DFT results

P on C's site in 2H-SiC (space group P63mc) (in the growth that favours it most) was studied in r2SCAN with HSE06 band edges (remark: further charges may be stable), where its formation energy with Fermi level at valence band top (charge +1) equals 0.08 eV and its formation energy with Fermi level at valence band top (charge 0) equals 3.20 eV. Within HSE06, Ag2IrF6 (space group P-31m) is found to have a largest spin moment on one atom of 0.761 μB. Within r2SCAN, monoclinic Ni2ScY2 (space group C2/m) is found to have a field gradient Vzz (Sc) of 1.28 ×10²¹ V/m², a field gradient's asymmetry (Sc) of 0.53, a quadrupole coupling size (Sc) of 6.79 MHz and a highest NQR line (Sc) of 1.41 MHz. hexagonal CuNaS (space group P63/mmc) was studied in HSE06, where its energy of formation equals -0.8 eV/atom. P-type carriers in monoclinic ClH2O2Tm (space group P21/m) was studied in r2SCAN + SOC, where its highest power factor over relaxation time (300 K) equals 7.3 ×10¹⁰ W/(m K² s), its highest power factor over relaxation time (600 K) equals 19 ×10¹⁰ W/(m K² s) and its highest power factor over relaxation time (900 K) equals 32 ×10¹⁰ W/(m K² s). Within r2SCAN+U, trigonal F6MgMn (space group P-31c) is found to have a mean spins with what they induce (Mn) of 3 μB. tetragonal DyIn2Ni9 (space group P4/mbm) was studied in r2SCAN, where its volume equals 13 Å³/atom. Within r2SCAN, orthorhombic ordered W0.75Mo0.25 (space group Immm) is found to have a states at the Fermi level of 0.40 per eV per atom. trigonal Ni2Pt7 (space group P-31m) (+2.4% biaxial strain parallel to (11-20)) was studied in r2SCAN, where its lowest optical phonon at the zone centre (negative if imaginary) equals 53.84 cm⁻¹. Within HSE06 + SOC, p-type carriers in orthorhombic Cs2Te5 (space group Cmcm) is found to have a Seebeck coefficient at 600 K (doping 1e+18 per cm³) of 520 μV/K, a Seebeck coefficient at 600 K (doping 1e+19 per cm³) of 326 μV/K, a Seebeck coefficient at 600 K (doping 1e+20 per cm³) of 164 μV/K and a Seebeck coefficient at 600 K (doping 1e+21 per cm³) of 82 μV/K. Within r2SCAN+rVV10, the monoclinic BK3S3 (001) surface (space group P21/c) (outermost layer K, subsurface KS, from the bulk band edges) is found to have a surface electron affinity of 1.1 eV. P-type carriers in monoclinic N2O11Sr2Ti6 (space group Cm) was studied in HSE06 + SOC (remark: The holes are so heavy that they may hop rather than move in bands, which the calculation assumes), where its highest power factor over relaxation time (300 K) equals 5.4 ×10¹⁰ W/(m K² s), its highest power factor over relaxation time (600 K) equals 6.2 ×10¹⁰ W/(m K² s) and its highest power factor over relaxation time (900 K) equals 7.5 ×10¹⁰ W/(m K² s).